First-principles data

DFT (PBEsol) predicts that BiAuF6 in No. 225 (remark: doubtful: a missing or small moment may come from starting with too little spin, or none) has a near-Fermi-level density of states (DOS, window half-width ≈ 0.2 eV) of 0.446 states/eV per atom.
r²SCAN+rVV10 predicts that the (10-11) surface of RaTiS3 in No. 194 has an E_surf of 0.61 J m-2.
r2SCAN meta-GGA gives TiP-type zirconium monoarsenide in No. 194 a bare intraband plasma frequency ħω_p of 2.98 eV, a minimum principal-axis bare plasma energy ħω_p,min of 2.33 eV, an energy of the lowest plasmon mode of 18.68 eV, a −ε′/ε″ (633 nm) of 0.18, a fraction of incident sunlight absorbed by an opaque specimen of 46 % and a VLT (10 nm film) of 34 %.
r2SCAN meta-GGA predicts that the (01-11) surface of Pd3IrTe4 in No. 164 has an E_surf of 0.54 J m-2.
MS-B86bl gives CaRuFeP2 in No. 119 a near-Fermi-level density of states (DOS, window half-width ≈ 0.2 eV) of 0.349 states/eV per atom.
r2SCAN meta-GGA predicts that Cu3In2GaSe6 in C2 has a conduction-band density-of-states effective mass of 0.044 m_e, a 300 K effective density of conduction-band states NC of 2.3e+17 cm⁻³, an E_CB2 − E_CB1 of 1.39 eV, a mh* of 0.80 m_e, an effective hole mass for density of states calculations of 1.5 m_e and a VB effective density of states at 300 K of 4.4e+19 cm⁻³.
DD-RSH-CAM predicts that fluorine substituting for sulfur (F_{S}) in ordered ZnTe0.8S0.2 in No. 44 has a (+/-) defect level above the top of the valence band of 1.36 eV and a (+/-) defect level below the bottom of the conduction band of 1.00 eV.
r2SCAN meta-GGA gives GdMg2Ag in No. 225 a bare intraband plasma frequency ħω_p of 2.91 eV, an energy of the lowest plasmon mode of 11.23 eV, a fraction of incident sunlight absorbed by an opaque specimen of 46 %, a VLT (10 nm film) of 31 % and an average interband ε₂ between 800 and 2500 nm of 31.
r²SCAN on a learned potential's paths predicts that Na_{i} migration in Na2MgAlF7 weberite (ion charge: 1, path: the easiest) has an activation barrier for hopping of 0.17 eV.
r²SCAN with HSE06 band edges gives interstitial H in Bi4Ta2O11 in P-1 a zero-phonon line for hole capture in charge state -1 of 2.82 eV and a relaxation energy for hole capture in charge state -1 of 2.14 eV.
r²SCAN+rVV10 predicts that C14H14N2O2S2 in No. 2 has a conduction-band density-of-states effective mass of 7.0 m_e, a 300 K effective density of conduction-band states NC of 4.7e+20 cm⁻³, an E_CB2 − E_CB1 of 0.03 eV, a mh* of 7.3 m_e, an effective hole mass for density of states calculations of 9.7 m_e and a VB effective density of states at 300 K of 7.6e+20 cm⁻³.
r²SCAN+rVV10 gives P2/c ZnWO4(110) on F-43m InP(110) a work of separation W_sep of 0.705 J m-2, a shortest interatomic distance across the interface of 1.66 Å and an interface dipole Δ of 0.952 eV.